When the Mg-Ga pair (Mg_Hf–Ga_Hf) in ordered Hf0.5Zr0.5O2 (Pc, No. 7) (an ordered alloy) is calculated with hybrid DFT (HSE06) (remark: the host may rearrange around Ga_Hf–Mg_Hf(+1); the host may rearrange around Ga_Hf–Mg_Hf(0)), the transition level above valence band (+1/0) is 0.76 eV and the transition level below conduction band (+1/0) is 4.83 eV. When Eu substituting for Sr (Eu_Sr) in monoclinic strontium pyrovanadate (Sr2V2O7) (C2/m, No. 12) is calculated with r2SCAN with HSE06 band edges, the transition level above valence band (+1/0) is 2.86 eV and the transition level below conduction band (+1/0) is 2.03 eV. When the Cl-Cl pair (Cl_O–Cl_O) in cuprite (cuprous oxide) is calculated with hybrid DFT (HSE06), the transition level above valence band (+2/+1) is 0.49 eV, the transition level below conduction band (+2/+1) is 1.54 eV, the transition level above valence band (+1/0) is 0.64 eV, the transition level below conduction band (+1/0) is 1.39 eV, the transition level above valence band (0/-1) is 1.27 eV and the transition level below conduction band (0/-1) is 0.77 eV. We ran hybrid DFT (HSE06) on Cu on Be's site in BeSeO3·H2O (P212121) and found that its transition level above valence band (-2/-3) is 5.99 eV.